Simulation summary

hexagonal ZrO (space group P-62m), (11-20) surface | r2SCAN | surface formation energy: 1.77 J/m²
Ba2P7Cl (space group P21/m), (001) surface | r2SCAN | surface formation energy: 0.24 J/m²
Sn₂Mg₅Sr (space group Immm), (121) surface plane | r2SCAN | surface formation energy: 0.62 J/m²
Ta₁₇CrN₉ (space group Cm), (110) surface plane | r2SCAN | surface formation energy: 3.09 J/m²
Mg₂Si₅As₈ (space group P4̄), (101) surface plane | r2SCAN | surface formation energy: 0.54 J/m²
TaRuSr₂O₆ (space group P2₁/c), (010) surface plane | r2SCAN | surface formation energy: 1.36 J/m²
RbCrV2O7 (space group P21/c), (110) surface | r2SCAN+U | surface formation energy: 0.43 J/m²
Cu₂Tb₇Te₂ (space group Imm2), (001) surface plane | r2SCAN | surface formation energy: 0.89 J/m²
CrZr₅Sb₂ (space group I4/mcm), (110) surface plane | r2SCAN | surface formation energy: 1.29 J/m²
IrRuTaMg (space group F4̄3m), (110) surface plane, 6.6 Å thick | PET-OMAD-S (machine-learned potential) | surface formation energy: 2.38 J/m²
B2 AuY (space group Pm3̄m), (111) surface plane | r2SCAN | surface formation energy: 1.16 J/m²
Sr₂PbO₄ (strontium orthoplumbate) (space group Pbam), (011) surface plane | r2SCAN | surface formation energy: 0.97 J/m²
Ti6N2O (space group P-31m), (10-10) surface, 13.4 Å film | SevenNet-l3i5 (machine-learned potential) | surface formation energy: 1.66 J/m²
PtSnS (space group Pca21), (010) surface | r2SCAN+rVV10 | surface formation energy: 0.86 J/m²
orthorhombic gadolinium ferrite, (100) surface plane | r2SCAN | surface formation energy: 1.37 J/m²
TiP2S6 (space group Fdd2), (010) surface | r2SCAN+rVV10 | surface formation energy: 0.37 J/m²